Simulation summary

(0001)-oriented Mg3Pt surface (P63cm, hexagonal)
functional: r2SCAN
surface energy: 0.94 J/m2

(101)-oriented TlCuSe surface (P4/nmm, tetragonal), Se termination above Cu
functional: r2SCAN+rVV10
surface energy: 0.35 J/m2

(11-20)-oriented Sc2Al surface (P63/mmc, hexagonal)
functional: r2SCAN
surface energy: 1.28 J/m2

Zn2NCl (Pna21), (210) surface
functional: r2SCAN
surface energy: 0.76 J/m2

(11-20)-oriented GdHg3 surface (P63/mmc, hexagonal)
functional: PBEsol
surface energy: 0.78 J/m2

(101)-oriented Sr8Pd23TaO32 surface (Imm2, orthorhombic)
functional: r2SCAN
surface energy: 1.42 J/m2

(110)-oriented Au surface, Au termination above Au
functional: r2SCAN
surface energy: 1.09 J/m2
observed: Au (Fm-3m): mean surface energy 1.35 J/m²

(10-11)-oriented hexagonal TiB2 surface, film thickness 10.1 Å
functional: HSE06
remark: doubtful: it includes the strain energy of another functional's geometry
surface energy: 3.41 J/m2

Ni3Sn-type LaAl3 (P63/mmc), (10-11) surface, ending in 2 Al over La
functional: r2SCAN
surface energy: 1.23 J/m2

(001)-oriented WBe12 surface (I4/mmm, tetragonal)
functional: r2SCAN
surface energy: 2.65 J/m2

(001)-oriented ScPdIn2 surface (Cmcm, orthorhombic), film thickness 10.9 Å
functional: LDA
remark: doubtful: it includes the strain energy of another functional's geometry
surface energy: 1.57 J/m2

(010)-oriented GaAlS3 surface (Pnma, orthorhombic), film thickness 3.6 Å
functional: HSE06
surface energy: 0.26 J/m2

P4S3I2 (Pnma), (011) surface
functional: r2SCAN+rVV10
surface energy: 0.17 J/m2

(100)-oriented RbNbB2O6 surface (Pna21, orthorhombic)
functional: r2SCAN
surface energy: 0.35 J/m2

(101)-oriented Ag2MgGeS4 surface (P-42m, tetragonal)
functional: r2SCAN
surface energy: 0.45 J/m2

La2InSi2 (Pbam), (010) surface, ending in La over Si
functional: r2SCAN
surface energy: 1.01 J/m2